First-principles data

derived from perturbation theory for the dielectric response (r2SCAN) run on ScOI (P21/c) finished: in-plane birefringence Δn = 0.142